Computed values

When SnGeSe<sub>2</sub> in No. 166 is calculated with PBEsol+SOC, the cell volume (hexagonal axes) is 285.8 Å³ and the number of formula units Z is 3.
We ran r2SCAN+U on WMo<sub>2</sub>O<sub>6</sub> in No. 136 and found that its cell volume is 213.7 Å³, its number of formula units Z is 2 and its volume per atom is 11.87 Å³.